First-principles data

* Ti3N2S (P6_3/mmc, No. 194): r²SCAN hyperbolic window width 0.00 eV, average interband ε₂ between 800 and 2500 nm 65
* LiCd2AlO4 (I-42m, No. 121): r2SCAN+D3(BJ)-ATM theoretical minimum direct energy gap 1.929 eV
* LiNiN (Pmc2_1, No. 26): r²SCAN E above hull 188 meV per atom, cohesive energy 3.79 eV atom⁻¹, density ρ 3.46 g/cc
* ScMgNiGa (F-43m, No. 216): r²SCAN shortest Mg–Ni distance 2.76 Å, shortest Sc–Ga distance 2.76 Å, shortest Sc–Ni distance 2.76 Å
* amorphous Hf33.5Sc5.9O30.3N30.3: r2SCAN+rVV10 (remark: a learned potential made the glass; this method failed its lab check; its conductivities tend to be low) diffuson thermal conductivity (Allen-Feldman) at 300 K 0.797 W/(m·K), thermal diffusivity a (T = 300 K) 0.326 mm²/s
* Zr2FePdBi2 (I-42d), electrons: r2SCAN + SOC (remark: The undoped crystal's own electrons and holes change the coefficient by 10 μV/K or more up to 10¹⁸ per cm³ at 600 K and up to 10¹⁹ at 900 K, and the second set's often at heavier doping and lower temperature too. Those values hang on the gap, and on giving electrons and holes the same relaxation time. HSE06 gives these bands a gap of 1.00 eV) maximum PF/τ at 300 K with a Seebeck coefficient of at least 100 μV/K in magnitude 7.3 ×10¹⁰ W/(m K² s)
* Mo3Rh (Pm-3n, No. 223): HSE06 electronic DOS in a window of about ±0.4 eV centered on the Fermi energy 0.983 states/eV per atom
* C14H13CuN5O2 (P-1, No. 2): r2SCAN+rVV10 shifted to the HSE06 gap index of refraction at 589 nm approximately perpendicular to the bc-plane 1.64, index of refraction at 589 nm for light polarized 4° from the c-axis 2.03, real part of the refractive index at 589 nm with the electric field 3° off the b axis 2.08
* GdIBr (Pm, No. 6): r2SCAN+rVV10 unsigned on-site spin magnetic moment (Gd, w/ SOC) 7.36 μ_B
* K3PdHS2O6Cl2 (Cmc21): r²SCAN average QTAIM charge of K 0.89 e, average QTAIM charge of Pd 0.43 e, average QTAIM charge of H 0.66 e, average QTAIM charge of S 2.94 e, average QTAIM charge of Cl -0.66 e, average QTAIM charge of O -1.38 e
* K2TaCl4F2 (C2/m, No. 12): r2SCAN+rVV10 shifted to the HSE06 gap theoretical onset energy in excess of the band gap E_g 0.34 eV, direct absorption onset at α = 10 μm⁻¹ 2.86 eV, optical absorption coefficient for vertical transitions at a wavelength of 589 nm 0.00 per μm, ideal solar conversion efficiency of a 0.5 micron thick PV cell without phonon-assisted absorption 3.3 %
* In2Ga2Sn (C2/m): r²SCAN real part of the dielectric function at 633 nm -34, imaginary part of the relative permittivity at 633 nm 35
* BiScO3 (R3c): r²SCAN softest optical mode frequency at q = 0 (negative if unstable) 75.65 cm^-1, Tr(κ_L)/3 at 300 K 3.422 W/(m·K), 300 K lattice thermal conductivity (LTC) transverse to the c axis 3.337 W/(m·K), Tr(κ_L)/3 at 300 K with zero isotopic mass variance 3.422 W/(m·K)
* La4CuTe3 (Cmmm, No. 65): r2SCAN+rVV10 n(Te 5s) per atom summed over filled states 1.6, Te 5s-band center vs. E_F (occupied states) -11.92 eV, n(Te 5p) per atom summed over filled states 4.3, Te 5p-band center vs. E_F (occupied states) -3.68 eV
* TlAuThTe3 (Cmcm, No. 63): r2SCAN+rVV10 volume 32.0 Å³ per atom
* Cr2S3 (P-3, No. 147): r²SCAN E above hull 0.0 meV per atom, cohesive energy 4.21 eV atom⁻¹, density ρ 3.85 g/cc [measured: Cr2S3 (phase not stated): cohesive energy = 4.05 eV per atom (heats of formation), density = 3.8 g/cm³]
* Sr2Mg3H10 (C2/m), holes: HSE06 + SOC thermoelectric power (TEP) at 900 K with doping of 1e+18 per cubic centimetre 726 μV K⁻¹, thermoelectric power (TEP) at 900 K with doping of 1e+19 per cubic centimetre 528 μV K⁻¹, thermoelectric power (TEP) at 900 K with doping of 1e+20 per cubic centimetre 331 μV K⁻¹, thermoelectric power (TEP) at 900 K with doping of 1e+21 per cubic centimetre 144 μV K⁻¹
* SrLa2Au6 (P6/mmm, No. 191): r²SCAN n(La 5d) per atom summed over filled states 2.1, La 5d-band center vs. E_F (occupied states) -2.83 eV, n(La 4f) per atom summed over filled states 0.2, La 4f-band center vs. E_F (occupied states) -2.33 eV, n(Au 5d) per atom summed over filled states 9.7, Au 5d-band center vs. E_F (occupied states) -4.64 eV
* ordered Mg3In0.5Al0.5 (Amm2, No. 38): GGA-PBEsol bulk resistivity at room temperature 7.7 micro-ohm cm
* RbZnInBr6 (P312, No. 149): r²SCAN unit cell dimension a 6.855 Å, cell length c 7.769 Å, density ρ 3.914 g/cc, avg. NN distance r_NN 2.726 Å
* C14H8Cl3N3O5Pb (P-1, No. 2): r2SCAN+rVV10 average QTAIM charge of Pb 1.47 e, average QTAIM charge of C 0.30 e, average QTAIM charge of O -0.85 e, average QTAIM charge of N -0.59 e, average QTAIM charge of H 0.10 e, average QTAIM charge of Cl -0.18 e
* ScFePH (P4/nmm, No. 129): r²SCAN Im ε_inter at ħω = 0.5 eV 38, Im ε_inter at ħω = 0.75 eV 28, Im ε_inter at ħω = 1 eV 30, Im ε_inter at ħω = 1.25 eV 31, Im ε_inter at ħω = 1.5 eV 26, Im ε_inter at ħω = 2 eV 17
* BaNiSi (P4/nmm, No. 129): r2SCAN+rVV10 resistivity–mean free path product along the worst axis 70.0 ×10⁻¹⁶ Ω m²
* C7H5Br2O2Re (P2_1/m, No. 11): r2SCAN+rVV10 formation energy per atom -0.26 eV atom⁻¹